Calculated properties

- Au (Fm-3m): MACE-MPA-0 (machine-learned potential) cell volume 72.33 Å³, number of atoms in the cell 4, volume per atom 18.08 Å³
- monoclinic TcOF4 (C2/c, no. 15): r2SCAN+rVV10 volume of the unit cell 1273 Å³, number of formula units Z 16
- CdUO4 (R-3m): r2SCAN meta-GGA cell volume V (hexagonal axes, Z = 3) 226.4 Å³
- tetragonal Ti4C5 (I4/m, no. 87): r2SCAN+SOC cell volume 201.4 Å³, number of atoms in the cell 18
- trigonal In11IrSi12Se36 (P321, no. 150): HSE06+D3 volume of the conventional unit cell 1399 Å³, number of formula units Z 1
- Mg3ZnO4 (Pm-3m): DFT-LDA unit-cell volume 73.68 Å³, number of formula units Z 1
- CrMo2S4 (C2/m): r2SCAN+rVV10 conventional cell volume 226.1 Å³, number of formula units Z 2
- hexagonal Y3NiSn5 (P-62m, no. 189): r2SCAN meta-GGA unit cell volume (9 atoms) 219.8 Å³
- orthorhombic BaTl2S4 (Cccm, no. 66): DFT (PBEsol) volume of the unit cell 785.9 Å³, number of formula units Z 4
- rhombohedral Mg3Au2Al7 (R-3m, no. 166): r2SCAN meta-GGA cell volume V (hexagonal axes, Z = 3) 656.3 Å³
- Y4Al3Zn3 (Amm2): PET-MAD-S 1.6 (machine-learned potential) unit cell volume 438.3 Å³, number of atoms in the cell 20
- face-centered cubic wolfram: GFN1-xTB (tight binding) unit cell volume (4 atoms) 67.39 Å³
- rhombohedral Ba6Mn2N6O (R-3, no. 148): HSE06 hybrid DFT unit cell volume (hexagonal axes, Z = 3) 936.7 Å³, volume per atom 20.82 Å³
- tetragonal ordered Mg0.2Zn0.8O (I-4m2, no. 119): AM05 volume of the unit cell 238.5 Å³, number of atoms in the cell 20, volume per atom 11.93 Å³
- monoclinic GeAsSe (C2/m, no. 12): HSE06+D3 unit cell volume 303.9 Å³, number of atoms in the cell 12
- orthorhombic InAuSb2 (Pmm2, no. 25): HSE06 hybrid DFT unit cell volume 99.52 Å³, number of formula units Z 1